{"compound": "hexagonal SnCuY3S7", "space_group": "P63", "system": "holes", "method": "r²SCAN+SOC", "thermoelectric power (TEP) at 900 K with doping of 1e+18 per cubic centimetre [uV/K]": 714, "thermoelectric power (TEP) at 900 K with doping of 1e+19 per cubic centimetre [uV/K]": 515, "thermoelectric power (TEP) at 900 K with doping of 1e+20 per cubic centimetre [uV/K]": 318, "thermoelectric power (TEP) at 900 K with doping of 1e+21 per cubic centimetre [uV/K]": 128}
{"compound": "rhombohedral LaBN2(02-21) slab", "space_group": "R-3c", "method": "r2SCAN", "γ_surf [J/m2]": 1.4}
{"compound": "MgZr2Pt9", "space_group": "P4/mmm", "method": "r2SCAN", "K0 [GPa]": 227}
{"compound": "trigonal Mg2CaP2", "space_group": "P-3m1", "method": "Boltzmann equation in r²SCAN", "off-diagonal fraction κOD/κL at 300 K (BTE, r2SCAN) [%]": 1.34, "ratio of κL in the most conductive direction to that in the least conductive at 300 K (Boltzmann transport, r²SCAN)": 1.13, "κ_lat along the lowest-conductivity axis (T = 300 K, BTE, r²SCAN) [W/(m·K)]": 7.63, "average phonon linewidth-to-frequency ratio at 300 K from the Boltzmann transport equation with r2SCAN [%]": 1.10, "average lattice thermal conductivity at 300 K from the Boltzmann transport equation with r2SCAN [W/(m·K)]": 8.30, "mean phonon thermal conductivity κph at 300 K and 20 nm grain size calculated with the r2SCAN functional [W/(m·K)]": 3.54}